Computed values

## AgBC₄N₄ (silver tetracyanoborate) (#215)
TPSS results
volume of the unit cell: 193.8 Å³
number of formula units Z: 1
volume per atom: 19.38 Å³

## SrTeO₃ (strontium tellurite) (#198)
r²SCAN results
volume of the unit cell: 358.8 Å³
number of atoms in the cell: 20

## Pd₈Os (#139)
r²SCAN results
volume of the unit cell (Z = 2): 267.3 Å³
volume per atom: 14.85 Å³

## TiMo₃Te₈ (#12)
rev-vdW-DF2 results
volume of the unit cell (24 atoms): 621.3 Å³
volume per atom: 25.89 Å³